Rb2Y9Se9 (I4/mmm) by DFT (r2SCAN) → unit cell volume (40 atoms) 1149 Å³, volume per atom 28.73 Å³
SnZnO2 (P4mm, No. 99) by r²SCAN+D3(BJ) → unit cell volume (4 atoms) 67.09 Å³